{"formula": "CuAu-ordered GaAs0.5P0.5", "sg": "P-4m2", "xc": "r²SCAN", "hole Frohlich coupling": 0.178, "hole polaron binding [meV]": 7.6, "mean longitudinal polar phonon [meV]": 42}
{"formula": "ordered Sr0.2Ca0.8Se", "sg": "C2/m", "xc": "r2SCAN+rVV10 and r2SCAN", "hole Frohlich coupling": 1.74, "hole polaron binding [meV]": 56, "hole polaron mass [m_e]": 1.0, "mean longitudinal polar phonon [meV]": 31}
{"formula": "BaCO3", "sg": "Pmmn", "xc": "r²SCAN", "hole Frohlich coupling": 8.12, "mean longitudinal polar phonon [meV]": 40}
{"formula": "Ca3NbN3", "sg": "Cmcm", "xc": "r²SCAN", "hole Frohlich coupling": 1.68, "hole polaron binding [meV]": 87, "hole polaron mass [m_e]": 1.3, "mean longitudinal polar phonon [meV]": 48}
{"formula": "Cs2PtH4", "sg": "P42/mnm", "xc": "r²SCAN", "hole Frohlich coupling": 18.4, "mean longitudinal polar phonon [meV]": 16}
{"formula": "β-Ca(BH4)2", "sg": "P42/m", "xc": "r²SCAN", "hole Frohlich coupling": 5.05, "hole polaron binding [meV]": 210, "hole polaron mass [m_e]": 4.5, "mean longitudinal polar phonon [meV]": 39}
{"formula": "Al2CO", "sg": "I-42d", "xc": "r²SCAN", "hole Frohlich coupling": 1.58, "hole polaron binding [meV]": 144, "mean longitudinal polar phonon [meV]": 89}
{"formula": "CuPS4", "sg": "C2/c", "xc": "r2SCAN+rVV10 and r2SCAN", "hole Frohlich coupling": 0.774, "hole polaron binding [meV]": 32, "mean longitudinal polar phonon [meV]": 40}